DFT results

[r²SCAN] L11 PtCu (R-3m): cell volume (hexagonal axes, Z = 3) = 81.86 Å³
[BLYP] CaNiC (P42/mmc): cell volume (Z = 2) = 98.60 Å³
[r²SCAN] Zr10In3Sb3 (Fmm2): cell volume (64 atoms) = 1435 Å³
[PET-OMat-S (machine-learned potential)] TiNiAl2 (Cmcm): cell volume (Z = 4) = 233.3 Å³, volume per atom = 14.58 Å³